Computed values

According to r²SCAN, orthorhombic SrPtGa2Ge [No. 44] has a ρλ figure of merit along the worst transport axis of 20.2 ×10⁻¹⁶ Ω m².
At the PET-MAD-S 1.6 (machine-learned potential) level, PtCu2Al2 [P3m1] shows a VRH shear modulus G of 52.25 GPa, a Young's modulus E in the Hill approximation of 138.0 GPa, a c11 of 198.0 GPa, a c12 of 101.9 GPa, a c13 of 68.65 GPa and a c33 of 284.9 GPa.
At the r²SCAN+rVV10 level, trigonal MoSeS [No. 164] (300 K) shows a median vg of heat-carrying phonons along the direction of lowest κ of 1.6 km/s and a median relaxation time of heat-carrying phonons along the lowest-κ direction of 110 ps.
At the r²SCAN level, orthorhombic AgPO3 [No. 62] shows an energy above the ground-state hull of 60 meV/atom, a cohesive energy of 4.60 eV atom⁻¹ and a mass density of 4.48 g/cm³.
According to r²SCAN+rVV10, Cm2SBr4 [C2/c] has a net magnetisation of 0.00 μB per formula unit.
According to r²SCAN+rVV10, rhombohedral LaYBiAs [No. 160] has a K0 of 66 GPa.
According to HSE, the Si–vacancy complex (Si_Al–Vac_Al) in AlN has a (2+/+) defect level above the top of the valence band of 0.24 eV, a (2+/+) defect level below the bottom of the conduction band of 5.36 eV, a (+/0) defect level above the top of the valence band of 1.34 eV, a (+/0) defect level below the bottom of the conduction band of 4.26 eV, a (0/-) defect level above the top of the valence band of 2.04 eV and a (0/-) defect level below the bottom of the conduction band of 3.56 eV.
At the r²SCAN + SOC level, free holes in kesterite Cu2ZnGeS4 [No. 82] (remark: The undoped crystal's own electrons and holes change the coefficient by 10 μV/K or more up to 10¹⁸ per cm³ at 900 K, and the second set's often at heavier doping and lower temperature too. Those values hang on the gap, and on giving electrons and holes the same relaxation time. r2SCAN usually makes a gap too narrow. HSE06 gives these bands a gap of 1.91 eV) shows a S at carrier concentration 1e+18 cm⁻³ and T = 300 K of 558 uV/K, a S at carrier concentration 1e+19 cm⁻³ and T = 300 K of 365 uV/K, a S at carrier concentration 1e+20 cm⁻³ and T = 300 K of 200 uV/K and a S at carrier concentration 1e+21 cm⁻³ and T = 300 K of 81 uV/K.